[PBEsol+DMFT at 600 K, paramagnetic] N3 Sc2 Ti1 (C2/m): DMFT mass enhancement = 1.10, Sommerfeld coefficient γ per formula unit from DMFT = 3.5 mJ/(mol K²), DMFT local moment μ_loc (instantaneous) = 1.358 μ_B, long-time μ_loc (DMFT) = 0.08 μ_B, DMFT-calculated electronic gap of the paramagnet = 0.0 eV